Computed values

La2Ni3Ge (#166) / RPA@r2SCAN / ΔH_f: -0.34 eV per atom
rhombohedral neodymium aluminate, hole carriers / r2SCAN+SOC / thermopower S with 1e+18 carriers/cm³ at 900 K: 866 μV/K / thermopower S with 1e+19 carriers/cm³ at 900 K: 668 μV/K / thermopower S with 1e+20 carriers/cm³ at 900 K: 470 μV/K / thermopower S with 1e+21 carriers/cm³ at 900 K: 275 μV/K